First-principles data

CaBi$_{2}$Te$_{4}$ (space group R$\bar{3}$m) by HSE06 with spin-orbit coupling -> excess of the least direct gap over the band gap by HSE06 with spin-orbit coupling 0.00 eV, narrowing of HSE06's band gap by spin-orbit coupling 1.14 eV
KAu$_{2}$As (space group P4/nmm) by HSE06 with spin-orbit coupling -> excess of the least direct gap over the band gap by HSE06 with spin-orbit coupling 0.05 eV, narrowing of HSE06's band gap by spin-orbit coupling 0.13 eV
OsAsTe (space group P2$_{1}$/c) by HSE06 with spin-orbit coupling -> excess of the least direct gap over the band gap by HSE06 with spin-orbit coupling 0.21 eV, narrowing of HSE06's band gap by spin-orbit coupling 0.14 eV
lithium aluminum selenide (LiAlSe2) (space group Pna2_1) by HSE06 with spin-orbit coupling -> excess of the least direct gap over the band gap by HSE06 with spin-orbit coupling 0.00 eV, narrowing of HSE06's band gap by spin-orbit coupling 0.13 eV
AgAuBr$_{2}$Cl$_{2}$ (space group C2/c) by HSE06 with spin-orbit coupling -> excess of the least direct gap over the band gap by HSE06 with spin-orbit coupling 0.13 eV, narrowing of HSE06's band gap by spin-orbit coupling -0.04 eV